| crystal | theory | remark | Allen–Feldman thermal conductivity κAF at T = 600 K [W/m-K] |
|---|---|---|---|
| a-Al-Ba-La-Si-O (cation ratio Al:Ba:La:Si = 34:30:28:8) | r2SCAN+rVV10 | a learned potential made the glass; this method failed its lab check; its conductivities tend to be low | 0.660 |